Calculated properties

r2SCAN run on AcVOSe2 (C2/m) finished: magnetization = 0.23 T, spin polarization at the Fermi level = 68 %
r2SCAN run on CaLaRh₂N₂ (P4̄m2) finished: elastic tensor component C11 = 340 GPa, elastic tensor component C12 = 81.1 GPa, elastic tensor component C13 = 62.0 GPa, elastic tensor component C33 = 137 GPa, elastic tensor component C44 = 34.2 GPa, elastic tensor component C66 = 26.1 GPa
HSE06 run on Ba2ZnSc(BO3)3 (P-1) finished: calculated minimum direct energy gap = 6.04 eV, calculated SOC-corrected band gap = 6.00 eV
HISS run on LaPtGe₃ (P2/m), (100) surface plane, film 12.7 angstroms in thickness finished: E_vac − E_F = 4.23 eV
r²SCAN+U run on Co₂(AsO₄)Cl (P2₁/m) finished: Co RMS displacement per axis at 298 K = 0.086 Å, As RMS displacement per axis at 298 K = 0.072 Å, O RMS displacement per axis at 298 K = 0.099 Å, Cl RMS displacement per axis at 298 K = 0.098 Å
r2SCAN run on Ag12Te6Se (R-3) finished: DOS at the Fermi level (SOC included) = 0.42 per eV per atom
r²SCAN+U run on MgMo2O5 (Cmcm) finished: calculated band gap = 1.68 eV
r2SCAN run on scheelite-type lutetium vanadate (I4₁/a), (001) surface plane, terminated by 2 O over LuV finished: specific surface energy = 0.86 J/m2
r2SCAN run on Cr3AlC2 (P-6m2) finished: average volume per atom = 10.7 Å³ per atom
r2SCAN run on CaSiTeO₆ (P312) finished: Ca RMS displacement per axis at 0 K = 0.047 Å, Si RMS displacement per axis at 0 K = 0.041 Å, Te RMS displacement per axis at 0 K = 0.028 Å, O RMS displacement per axis at 0 K = 0.052 Å
r²SCAN+U+rVV10 run on NpTiCl6 (C2/m) finished: in-plane m_h* = 3.1 m_e, hole DOS mass m_dh = 4.5 m_e, valence-band effective DOS at 300 K = 2.4e+20 cm^-3, E(VB) − E(VB−1) in the spin channel of the valence-band maximum = 0.04 eV, energy distance to the opposite-spin VBM = 2.29 eV
PBEsol run on Cr₂Fe₅Pd₃ (P2/m) (remark: doubtful) finished: average volume per atom = 12.3 Å³ per atom
SevenNet-0 (machine-learned potential) run on Cu2HgPbS2Se2 (Fmm2) finished: bulk modulus = 56 GPa
r²SCAN+U run on CaV₄O₉ (P4/n), neutral Ca vacancy, Ca-rich finished: variation of the total magnetic moment = 0.0 Bohr magnetons
HISS run on LaYPt₂ (Amm2) (remark: without LO-TO splitting) finished: top zone-centre optical mode = 154 cm^-1
r²SCAN+D3(BJ) run on NbMoS₂Se₂ (Cm), nanosheet, thickness of 2 layers finished: cleaving energy = 0.53 J/m2